Computed values

MnNi3 (I4/mmm) by DFT-PBEsol → current weighted mean free path at 300 K 13 nm, currents spin polarisation towards the majority 64 %